MS2 gives beta-CCuNS (R3m, #160) a cell volume V (hexagonal axes) of 206.0 Å³ and a number of atoms in the cell of 12.
PBE+U gives barium hexaferrite (BaFe₁₂O₁₉) a cell volume V of 723.2 Å³, a number of formula units Z of 2 and a volume per atom of 11.30 Å³.
HSE06 gives AsRb₂Tl (Amm2, #38) a cell volume V of 325.0 Å³ and a number of atoms in the cell of 8.
BLYP predicts that ilmenite CdO₃Sn (R3̄, #148) has a cell volume V (hexagonal axes) of 426.0 Å³ and a number of formula units Z of 6.
PBE gives AlGaP₂ (P4̄m2, #115) a cell volume V of 83.46 Å³ and a number of formula units Z of 1.
PBEsol predicts that Ge₅SiZr₆ (C2, #5) has a cell volume V of 435.0 Å³ and a number of formula units Z of 2.
r²SCAN+D4 gives α-MoO3 (Pnma) a cell volume V of 201.1 Å³ and a number of formula units Z of 4.
r2SCAN gives Al₃Hf₃Ti₂ (R3̄m, #166) a cell volume V (hexagonal axes) of 438.5 Å³ and a number of formula units Z of 3.
Stillinger-Weber (force field) predicts that Cd₂SSe (P4̄m2, #115) has a cell volume V of 104.9 Å³ and a number of formula units Z of 1.
rev-vdW-DF2 gives SbSe₄Te (C2/m, #12) a cell volume V (Z = 2) of 324.0 Å³.
PBEsol gives 3C-GaP a cell volume V of 160.6 Å³ and a number of formula units Z of 4.
r²SCAN+rVV10 gives Co₆Fe (R3̄, #148) a cell volume V (hexagonal axes, Z = 3) of 226.8 Å³ and a volume per atom of 10.80 Å³.
PET-OMat-S (machine-learned potential) predicts that AsSr₂ (I4/mmm, #139) has a cell volume V (12 atoms) of 403.0 Å³.
r2SCAN gives Li2CeO3 (Cmmm) a cell volume V of 150.8 Å³ and a number of atoms in the cell of 12.
LDA predicts that Mn2Ni4HgGe (R-3m) has a cell volume V (hexagonal axes, 24 atoms) of 287.6 Å³.
MACE-MPA-0 (machine-learned potential) predicts that YAl2 (Fd-3m) has a cell volume V (24 atoms) of 488.9 Å³.